Calculated properties

formula, space group, functional, result
InN₂Ti₇, Fm3̄m, HSE06, conventional cell volume 573.4 Å³; number of atoms in the cell 40
O₉PbSi₄, P6̄c2, SevenNet-l3i5 (machine-learned potential), conventional cell volume (Z = 2) 345.2 Å³
AsN (arsenic nitride), C2/m, r²SCAN+D3(BJ), conventional cell volume 183.4 Å³; number of formula units Z 4
Al₃AsSiTe₇Zn₂, Pm, HSE06, conventional cell volume 417.9 Å³; number of formula units Z 1
NiPtTi₄, P4/mmm, PBEsol, conventional cell volume 89.13 Å³; number of atoms in the cell 6; volume per atom 14.86 Å³
CdO₉Sb₂Sr₃, P3̄m1, PBEsol, conventional cell volume 206.1 Å³; number of formula units Z 1
AsGa₄Sb₃, P4̄3m, PET-MAD-S 1.6 (machine-learned potential), conventional cell volume (8 atoms) 218.5 Å³; volume per atom 27.31 Å³
Ba₂BiO₆Os, R3̄, r²SCAN, conventional cell volume (hexagonal axes) 463.5 Å³; number of formula units Z 3; volume per atom 15.45 Å³